Simulation summary

According to DFT-r2SCAN, Yb3InC in Pm-3m, no. 221 has a band center ε_5p − EF of occupied In states of -1.06 eV, a carbon 2p occupation number per atom of 3.2 and a band center ε_2p − EF of occupied C states of -1.74 eV.